First-principles data

We ran r²SCAN on NbO10TaV2 [Pm] and found that its unit cell volume is 182.2 Å³, its number of atoms in the cell is 14 and its volume per atom is 13.01 Å³.
We ran MACE-MPA-0 (machine-learned potential) on C2SiTa [P63mc] and found that its unit cell volume (16 atoms) is 196.7 Å³.
We ran PBEsol on HfRu2Sc2 [P-3m1] and found that its unit cell volume is 94.87 Å³ and its number of atoms in the cell is 5.
We ran r2SCANh on Ba2CaCrO6 [Fm-3m] and found that its unit cell volume is 548.0 Å³ and its number of formula units Z is 4.
When GaH2SbTi6 [I4/mmm] is calculated with r²SCAN, the unit cell volume (Z = 2) is 276.0 Å³.
We ran PBEsol on TiAs [Fm-3m] and found that its unit cell volume is 134.7 Å³ and its number of atoms in the cell is 8.
We ran r2SCAN+rVV10 on Al4CuNi2 [I4/mmm] and found that its unit cell volume is 187.2 Å³, its number of formula units Z is 2 and its volume per atom is 13.37 Å³.
When SrPdCu4 [P-6m2] is calculated with PBEsol, the unit cell volume (6 atoms) is 94.92 Å³.
We ran PBEsol on MgIn2Se4 [P-42m] and found that its unit cell volume (Z = 1) is 194.7 Å³.
We ran PBEsol on FeMn4Pt3 [Pmmm] and found that its unit cell volume (8 atoms) is 108.4 Å³ and its volume per atom is 13.56 Å³.
We ran rigid-ion Morse (force field) on cubic BaZrO3 [Pm-3m] and found that its unit cell volume is 73.89 Å³ and its number of formula units Z is 1.
We ran SevenNet-0 (machine-learned potential) on Cu2PdSn4 [R-3m] and found that its unit cell volume (hexagonal axes) is 444.7 Å³ and its number of atoms in the cell is 21.
When In2GaAlO6 [P-6m2] is calculated with PBE, the unit cell volume is 118.2 Å³ and the number of formula units Z is 1.
We ran r2SCAN+rVV10 on Ag2InTe3 [Cc] and found that its unit cell volume (Z = 4) is 775.2 Å³.
When RbAlS2 [Ama2] is calculated with PET-MAD-S 1.6 (machine-learned potential), the unit cell volume (Z = 4) is 511.2 Å³.
When C8HfSi7 [Pm] is calculated with r²SCAN, the unit cell volume is 176.0 Å³ and the number of formula units Z is 1.
We ran SCAN+rVV10 on Ta4AlGe [I422] and found that its unit cell volume is 197.8 Å³ and its number of atoms in the cell is 12.
We ran r²SCAN on CsDy(SeO4)2 [P-3] and found that its unit cell volume (Z = 1) is 230.3 Å³.
We ran r2SCAN+rVV10 on As19Cs8Ga27 [R3] and found that its unit cell volume (hexagonal axes) is 3878 Å³, its number of atoms in the cell is 162 and its volume per atom is 23.94 Å³.
We ran PET-OMAD-S (machine-learned potential) on AgAuPt2 [C2/m] and found that its unit cell volume (8 atoms) is 126.2 Å³ and its volume per atom is 15.77 Å³.
When RhTa2W [Fm-3m] is calculated with r²SCAN, the unit cell volume is 261.1 Å³, the number of formula units Z is 4 and the volume per atom is 16.32 Å³.
We ran r²SCAN on Ag2Se4W [I-42m] and found that its unit cell volume is 395.8 Å³ and its number of atoms in the cell is 14.
We ran r2SCAN+D3(BJ) on SbS [P-3m1] and found that its unit cell volume is 306.1 Å³ and its number of formula units Z is 6.
When Fe3MnRh12 [P4/mmm] is calculated with r²SCAN, the unit cell volume (16 atoms) is 217.0 Å³ and the volume per atom is 13.56 Å³.
When Ag4Au2NbSSe7Ta [Pm] is calculated with r²SCAN, the unit cell volume is 464.2 Å³ and the number of atoms in the cell is 16.
When C2CrNb [P-6m2] is calculated with PBE, the unit cell volume (4 atoms) is 39.93 Å³ and the volume per atom is 9.982 Å³.
When YGaSiGe [P4/mmm] is calculated with HISS+SOC, the unit cell volume (Z = 2) is 150.4 Å³ and the volume per atom is 18.80 Å³.
When AlCuP4Si2 [I-4] is calculated with HSE06, the unit cell volume (Z = 2) is 296.3 Å³ and the volume per atom is 18.52 Å³.
When CsF4TlZn [I4mm] is calculated with r²SCAN, the unit cell volume (14 atoms) is 255.3 Å³ and the volume per atom is 18.24 Å³.
We ran r²SCAN on BaIrO6Ti [P312] and found that its unit cell volume (9 atoms) is 134.5 Å³.
When LiVSe3 [Cm] is calculated with HSE06, the unit cell volume (Z = 2) is 260.7 Å³ and the volume per atom is 26.07 Å³.
We ran PET-OMAD-S (machine-learned potential) on VW4 [R-3m] and found that its unit cell volume (hexagonal axes, 15 atoms) is 227.8 Å³.